[r²SCAN] Al2O3 [P63/mmc]: unit-cell volume (10 atoms) = 90.15 Å³
[PBEsol] Ba2TaGeO6 [P4/mmm]: unit-cell volume = 134.2 Å³, number of atoms in the cell = 10, volume per atom = 13.42 Å³